DFT results

crystal	symmetry	method	remark	result
rhombohedral Ir2 Se3	R-3c	r2SCAN+SOC	The undoped crystal's own electrons and holes change the coefficient by 10 μV/K or more up to 10¹⁸ per cm³ at 600 K and up to 10¹⁹ at 900 K, and the second set's often at heavier doping and lower temperature too. Those values hang on the gap, and on giving electrons and holes the same relaxation time. r2SCAN usually makes a gap too narrow. HSE06 gives these bands a gap of 1.07 eV	undoped Seebeck coefficient with scattering by density of states (300 K) 853 μV/K; undoped Seebeck coefficient with scattering by density of states (600 K) 399 μV/K; undoped Seebeck coefficient with scattering by density of states (900 K) 239 μV/K
orthorhombic K2 Pt1 Te2	Immm	r2SCAN+SOC	The undoped crystal's own electrons and holes change the coefficient by 10 μV/K or more up to 10¹⁹ per cm³ at 900 K, and the second set's often at heavier doping and lower temperature too. Those values, of which some even have their sign reversed, hang on the gap, and on giving electrons and holes the same relaxation time. r2SCAN usually makes a gap too narrow. HSE06 gives these bands a gap of 1.39 eV	undoped Seebeck coefficient with scattering by density of states (600 K) -800 μV/K; undoped Seebeck coefficient with scattering by density of states (900 K) -580 μV/K
monoclinic Ag2 Hg1 S1 Sn1 Te3	Cm	HSE06+SOC	-	undoped Seebeck coefficient with scattering by density of states (300 K) -726 μV/K; undoped Seebeck coefficient with scattering by density of states (600 K) -380 μV/K; undoped Seebeck coefficient with scattering by density of states (900 K) -253 μV/K
rhombohedral Ag1 As1 O3	R-3	r2SCAN+SOC	The undoped crystal's own electrons and holes change the coefficient by 10 μV/K or more up to 10¹⁹ per cm³ at 900 K, and the second set's often at heavier doping and lower temperature too. Those values hang on the gap, and on giving electrons and holes the same relaxation time. r2SCAN usually makes a gap too narrow. HSE06 gives these bands a gap of 2.17 eV	undoped Seebeck coefficient with scattering by density of states (600 K) -773 μV/K; undoped Seebeck coefficient with scattering by density of states (900 K) -501 μV/K